cubic BeO (beryllium monoxide) [F-43m] by r2SCAN -> average sound velocity v_m 8.00 km/s, fastest elastic wave speed in any crystal direction 13.08 km/s, min. single-crystal sound speed (all directions) 5.81 km/s, polycrystalline acoustic impedance 36.4 MRayl, Cahill's glass limit of the phonon thermal conductivity at 300 K 1.95 W/(m K)